DFT results

C₁₂H₈B₂I₂ [C2/m, no. 12] | r2SCAN+rVV10 | average C Bader charge -0.27 e | average H Bader charge 0.06 e | average B Bader charge 1.74 e | average I Bader charge -0.37 e
Mg₈In₅Sn [I4̄, no. 82] | r²SCAN | average Mg Bader charge 1.39 e | average In Bader charge -1.84 e | average Sn Bader charge -1.88 e
Sc₄BiAsSe₂ [P2/m, no. 10] | r²SCAN | average Sc Bader charge 1.60 e | average Bi Bader charge -1.52 e | average As Bader charge -1.86 e | average Se Bader charge -1.52 e
Cs₄MnCl₆ [Cc, no. 9] | r2SCAN+U+rVV10 | average Cs Bader charge 0.86 e | average Mn Bader charge 1.36 e | average Cl Bader charge -0.80 e
Y₂Mg₂Cu [Ibam, no. 72] | r²SCAN | average Y Bader charge 0.94 e | average Mg Bader charge 0.09 e | average Cu Bader charge -2.06 e
C₁₆H₁₂Br₂N₄Zn [P1̄, no. 2] | r2SCAN+rVV10 | average Zn Bader charge 1.12 e | average C Bader charge 0.13 e | average N Bader charge -0.80 e | average H Bader charge 0.10 e | average Br Bader charge -0.64 e
Te₃Se [C2/m, no. 12] | r2SCAN+rVV10 | average Te Bader charge 0.11 e | average Se Bader charge -0.33 e
Y₃Ni₇Ge₄ [C2/m, no. 12] | r²SCAN | average Y Bader charge 1.69 e | average Ni Bader charge -0.42 e | average Ge Bader charge -0.53 e
NiRuIr2 [P4/mmm] | r²SCAN | average Ni Bader charge 0.28 e | average Ru Bader charge 0.31 e | average Ir Bader charge -0.30 e
Y₃Cu₄Ge₄ [Immm, no. 71] | r²SCAN | average Y Bader charge 1.73 e | average Cu Bader charge -0.42 e | average Ge Bader charge -0.88 e
Sr₆RhAu₃ [P2₁/c, no. 14] | r²SCAN | average Sr Bader charge 1.25 e | average Rh Bader charge -2.28 e | average Au Bader charge -1.73 e
Co3Be2Si [P-3m1] | r²SCAN | average Co Bader charge -1.21 e | average Be Bader charge 1.58 e | average Si Bader charge 0.47 e
MgPaSbO₆ [P3̄1c, no. 163] | r²SCAN | average Mg Bader charge 1.76 e | average Pa Bader charge 3.09 e | average Sb Bader charge 3.08 e | average O Bader charge -1.32 e
Rb3VO2S2 [Fmm2] | r2SCAN+rVV10 | average Rb Bader charge 0.83 e | average V Bader charge 1.97 e | average O Bader charge -1.07 e | average S Bader charge -1.16 e
Ti₁₀Sb₆P [P3̄1m, no. 162] | r²SCAN | average Ti Bader charge 1.11 e | average Sb Bader charge -1.56 e | average P Bader charge -1.74 e
Rb₃B₆O₁₀Cl [R3m, no. 160] | r²SCAN | average Rb Bader charge 0.87 e | average B Bader charge 2.43 e | average O Bader charge -1.64 e | average Cl Bader charge -0.85 e
BaCu₂H₄ [Cc, no. 9] | r²SCAN | average Ba Bader charge 1.40 e | average Cu Bader charge 0.24 e | average H Bader charge -0.47 e
Ti2PdAl [Cmmm] | r²SCAN | average Ti Bader charge 1.04 e | average Pd Bader charge -1.67 e | average Al Bader charge -0.41 e
CsK₂NpO₄ [C2/m, no. 12] | r2SCAN+U | average Cs Bader charge 0.82 e | average K Bader charge 0.82 e | average Np Bader charge 2.59 e | average O Bader charge -1.26 e
HfCu₄Zn₄ [I4/mmm, no. 139] | r²SCAN | average Hf Bader charge 1.53 e | average Cu Bader charge -0.39 e | average Zn Bader charge 0.01 e
CaAg₄Au₈ [I4/mmm, no. 139] | r²SCAN | average Ca Bader charge 1.53 e | average Ag Bader charge 0.17 e | average Au Bader charge -0.28 e
La₂Cu₃InSn₄ [P4̄m2, no. 115] | r²SCAN | average La Bader charge 1.49 e | average Cu Bader charge -0.37 e | average In Bader charge 0.04 e | average Sn Bader charge -0.47 e
NiPtAl₂ [P4/mmm, no. 123] | r²SCAN | average Ni Bader charge -1.72 e | average Pt Bader charge -2.21 e | average Al Bader charge 1.97 e
Mn2NiRhN [P4/mmm] | r²SCAN | average Mn Bader charge 1.01 e | average Ni Bader charge 0.32 e | average Rh Bader charge -0.86 e | average N Bader charge -1.48 e